Crystal; Symmetry; Functional; Result
Ag₅F₂; C2/m; r2SCAN; "nearest neighbours (Ag–F) 2.24 Å; nearest neighbours (Ag–Ag) 2.78 Å"
CuC₃H₆S₃I; P-1; r2SCAN+rVV10; "nearest neighbours (C–H) 1.09 Å; nearest neighbours (C–S) 1.67 Å; nearest neighbours (Cu–S) 2.21 Å; nearest neighbours (Cu–I) 2.61 Å"
La₅Rh₂In; I4/mcm; r2SCAN; "nearest neighbours (La–Rh) 2.97 Å; nearest neighbours (La–In) 3.47 Å"
Mg2Rh3Ga; P-3m1; r2SCAN; "nearest neighbours (Mg–Rh) 2.61 Å; nearest neighbours (Rh–Ga) 2.62 Å"
CoIr₃; Pmm2; r2SCAN; "nearest neighbours (Co–Ir) 2.65 Å; nearest neighbours (Ir–Ir) 2.67 Å"
Ba₂PbOs₃O₁₂; Cm; r2SCAN; "nearest neighbours (Os–O) 1.79 Å; nearest neighbours (Pb–O) 2.47 Å; nearest neighbours (Ba–O) 2.63 Å"
LaAmCl₆; P-6; r2SCAN+rVV10; "nearest neighbours (Am–Cl) 2.90 Å; nearest neighbours (La–Cl) 2.93 Å"
Sc₃Zr₃In; P6₃/m; r2SCAN; "nearest neighbours (Sc–Zr) 3.11 Å; nearest neighbours (Sc–In) 3.18 Å"